According to r²SCANh, monoclinic GeNb₂O₅S [Cc] has a unit cell volume of 513.4 Å³ and a number of atoms in the cell of 36. According to PBEsol, orthorhombic CoLaSi₂ [Cmcm] has a unit cell volume of 278.4 Å³ and a number of atoms in the cell of 16. At the PET-OMAD-S (machine-learned potential) level, V4GeSiN2 [P-6m2] shows a unit cell volume of 89.13 Å³ and a number of atoms in the cell of 8. According to HSE06, monoclinic In₃Ag₂Au₄ [C2/m] has a unit cell volume of 353.6 Å³ and a number of formula units Z of 2. According to r²SCAN, orthorhombic tin(II) fluoride has a unit cell volume (Z = 4) of 219.1 Å³. At the r²SCAN level, Mg5Ag2In4 [Pbam] shows a unit cell volume (22 atoms) of 467.5 Å³. At the PBEsol level, monoclinic Mg₂SSe [C2/c] shows a unit cell volume of 600.7 Å³ and a number of formula units Z of 8. At the MACE-MPA-0 (machine-learned potential) level, rhombohedral AlGaN₂ [R3̄m] shows a unit cell volume (hexagonal axes) of 216.3 Å³, a number of formula units Z of 6 and a volume per atom of 9.013 Å³.